Simulation summary

Crystal & System & Functional & Remark & Result \\
\hline
alpha-quartz silicon dioxide & vacancy–carbon complex (V$_{O}$–C$_{Si}$) & DFT-HSE06 & some electrons of C_Si–v_O(-3) may be the host's own; C_Si–v_O(-3) may not be converged; some electrons of C_Si(-2) may be the host's own; the host may rearrange around C_Si(-2) & association energy for C$_{Si}$ (q = -2) + V$_{O}$ (q = -1) -> (C$_{Si}$–V$_{O}$) (q = -3) (positive if bound) 1.63 eV \\
β-gallia & sulfur–aluminum complex (S$_{O}$–Al$_{Ga}$) & DFT-r2SCAN & the host may rearrange around Al_Ga–S_O(+4); S_O(+4) may not be converged; the host may rearrange around S_O(+4) & association energy for Al$_{Ga}$ (q = 0) + S$_{O}$ (q = +4) -> (Al$_{Ga}$–S$_{O}$) (q = +4) (positive if bound) -0.05 eV \\